## Mg2VI6 (No. 162)
PET-OMat-S+D3(BJ) (machine-learned potential) results
cell volume (Z = 1): 291.2 Å³

## Ba2Y2Li3Ag (I4mm)
r2SCAN results
cell volume (Z = 2): 501.9 Å³